rhombohedral CuCo [R-3m]; r²SCAN (remark: doubtful: it includes the strain energy of another functional's geometry); E − E(Amm2): 0.83 meV atom⁻¹